DFT (r2SCAN) gives rhombohedral NiLa₂MnO₆ in R3̄ a unit cell volume (hexagonal axes) of 346.3 Å³ and a number of formula units Z of 3.

DFT (r2SCAN) gives Ba1 Bi2 Ca2 in P3̄m1 a unit cell volume of 204.3 Å³ and a number of formula units Z of 1.

SG4 predicts that Mg1 Pb4 S1 Se4 in I4/m has a unit cell volume of 524.7 Å³ and a number of formula units Z of 2.

rVV10 gives Bi1 Sb1 Sn1 Te4 in R3m a unit cell volume (hexagonal axes) of 730.1 Å³ and a number of formula units Z of 3.

TM predicts that Hg3 Pb1 Te4 in Pm3̄m has a unit cell volume of 231.2 Å³ and a number of formula units Z of 1.

DFT (r2SCAN) predicts that As1 Fe1 Tl1 in P4/mmm has a unit cell volume (Z = 4) of 267.4 Å³ and a volume per atom of 22.28 Å³.

DFT (r2SCAN) gives ScBe2 in Fd-3m a unit cell volume of 309.1 Å³ and a number of formula units Z of 8.

BLYP predicts that MoP2 in Fd-3m has a unit cell volume of 1166 Å³ and a number of atoms in the cell of 24.

PET-OMat-S (machine-learned potential) gives C1 N4 Nb5 in R3̄m a unit cell volume (hexagonal axes) of 335.0 Å³ and a number of atoms in the cell of 30.

hybrid DFT (HSE06) predicts that Co1 Rh1 Ti1 Zn1 in F4̄3m has a unit cell volume of 206.2 Å³ and a number of formula units Z of 4.

hybrid DFT (HSE06) predicts that Co1 Li4 O4 in Cmcm has a unit cell volume of 346.3 Å³, a number of atoms in the cell of 36 and a volume per atom of 9.620 Å³.

r²SCAN+rVV10 predicts that Br1 I2 Rb1 in Cm has a unit cell volume of 331.8 Å³ and a number of atoms in the cell of 8.

DFT (r2SCAN) gives Al2 Mg5 Sr1 in Immm a unit cell volume (16 atoms) of 402.9 Å³.

DFT (r2SCAN) predicts that Li2 Se1 Sn1 Sr1 Te3 in Cm has a unit cell volume (Z = 2) of 493.5 Å³.

hybrid DFT (HSE06) gives Hg3 I3 N1 in Pm a unit cell volume of 223.7 Å³ and a number of formula units Z of 1.

DFT (PBE) gives Ge1 O16 Ti1 Zr6 in C2 a unit cell volume (Z = 2) of 541.7 Å³.

r²SCAN+SOC predicts that Au1 Ta1 Zn4 in P6/mmm has a unit cell volume of 90.63 Å³ and a number of atoms in the cell of 6.

DFT (PBEsol) predicts that NbN in Fm-3m has a unit cell volume of 83.50 Å³ and a number of atoms in the cell of 8.

DFT (r2SCAN) gives As4 La2 Mg1 Rh3 in P4̄m2 a unit cell volume (10 atoms) of 194.0 Å³.

hybrid DFT (HSE06) predicts that K2 Pt4 S5 Se1 in Cm has a unit cell volume of 572.2 Å³ and a number of formula units Z of 2.

DFT (r2SCAN) gives As1 P3 Se2 Y6 in C2/m a unit cell volume (24 atoms) of 564.5 Å³.

DFT (PBE) predicts that Dy3 In1 N1 in Pm3̄m has a unit cell volume of 111.7 Å³, a number of atoms in the cell of 5 and a volume per atom of 22.34 Å³.

DFT (r2SCAN) gives Li3CeBi2 in P-3m1 a unit cell volume (Z = 1) of 145.2 Å³ and a volume per atom of 24.20 Å³.

SevenNet-0 (machine-learned potential) predicts that Mg1 Mn5 Se6 in P6̄2m has a unit cell volume (Z = 1) of 289.4 Å³.

DFT (PBE) gives ZrSiO4 in P-4m2 a unit cell volume (6 atoms) of 63.77 Å³.

EAM (force field) gives Fe1 Pd5 in P4/mmm a unit cell volume (6 atoms) of 85.46 Å³ and a volume per atom of 14.24 Å³.

hybrid DFT (HSE06) gives As1 In1 O4 in I4₁/amd a unit cell volume of 291.3 Å³, a number of atoms in the cell of 24 and a volume per atom of 12.14 Å³.

r²SCAN+U gives Cu1 F1 O3 Sb1 in P1̄ a unit cell volume of 144.8 Å³ and a number of atoms in the cell of 12.

PET-OMat-S (machine-learned potential) gives Co1 Ge2 Ni2 Pd1 in P6̄m2 a unit cell volume of 76.97 Å³ and a number of atoms in the cell of 6.

DFT (r2SCAN) predicts that F3 Tl1 in Pnma has a unit cell volume (Z = 4) of 200.0 Å³.

DFT (r2SCAN) gives BaZn2Si in P63/mmc a unit cell volume (8 atoms) of 188.3 Å³ and a volume per atom of 23.54 Å³.

r²SCAN+D3(BJ) predicts that Al3BP4 in Amm2 has a unit cell volume of 289.2 Å³, a number of atoms in the cell of 16 and a volume per atom of 18.08 Å³.